Computed values

Within MS1, KMgZnBO₃Br₂ in No. 146 is found to have a cell volume V (hexagonal axes, Z = 3) of 628.8 Å³. MoOBr2I2 in C2/m was studied in rVV10, where its cell volume V (12 atoms) equals 338.0 Å³. Within r2SCAN, Nb2WHfO8 in C2/m is found to have a cell volume V (Z = 2) of 284.2 Å³. Within r2SCAN, Al₃B₂P₅O₂₀ in No. 5 is found to have a cell volume V of 775.2 Å³ and a number of formula units Z of 2. K₃GaP₂ in No. 15 was studied in PBE, where its cell volume V (24 atoms) equals 906.3 Å³. Within WC, HgBi₂F₈ in No. 12 (remark: doubtful: it relaxed to a cell whose proportions differ from the given one's by over 8%) is found to have a cell volume V (22 atoms) of 320.2 Å³ and a volume per atom of 14.56 Å³. K₃OCl in No. 148 was studied in r2SCAN, where its cell volume V (hexagonal axes, Z = 6) equals 880.2 Å³. La4Al5Si3H4 in Pmm2 was studied in r2SCAN, where its cell volume V equals 283.7 Å³ and its number of atoms in the cell equals 16.